{"compound": "C₃SiTaTi", "space_group": "P3m1, No. 156", "method": "GGA-PBEsol", "unit cell volume (6 atoms) [Å³]": 73.95}
{"compound": "AlInTe₄Zn", "space_group": "I-4, No. 82", "method": "r2SCAN+rVV10", "unit cell volume (Z = 2) [Å³]": 451.2, "volume per atom [Å³]": 32.23}
{"compound": "LaIrB", "space_group": "P21/c", "method": "GGA-PBE", "unit cell volume (Z = 4) [Å³]": 232.2}
{"compound": "Au₂Nb₂Ta", "space_group": "I4/mmm, No. 139", "method": "MS-PBEl", "unit cell volume (10 atoms) [Å³]": 173.9, "volume per atom [Å³]": 17.39}